crystal; space group; method; result
K2AgCaCl5; Cmc21; r2SCAN+rVV10; "stiffness matrix element C11 43.0 GPa; stiffness matrix element C12 16.7 GPa; stiffness matrix element C13 19.1 GPa; stiffness matrix element C22 45.1 GPa; stiffness matrix element C23 18.2 GPa; stiffness matrix element C33 29.9 GPa"
tetragonal Ru3ZnSi2; P4/mmm, No. 123; r2SCAN; "stiffness matrix element C11 421 GPa; stiffness matrix element C12 178 GPa; stiffness matrix element C13 155 GPa; stiffness matrix element C33 362 GPa; stiffness matrix element C44 102 GPa; stiffness matrix element C66 113 GPa"
Ti3CuO; Cmcm; r2SCAN; "stiffness matrix element C11 304 GPa; stiffness matrix element C12 128 GPa; stiffness matrix element C13 98.3 GPa; stiffness matrix element C22 261 GPa; stiffness matrix element C23 107 GPa; stiffness matrix element C33 322 GPa"
LaPd6Al12; R-3m; r2SCAN; "stiffness matrix element C11 184 GPa; stiffness matrix element C12 93.9 GPa; stiffness matrix element C13 68.4 GPa; stiffness matrix element C33 205 GPa; stiffness matrix element C44 53.0 GPa; stiffness matrix element C14 -17.5 GPa"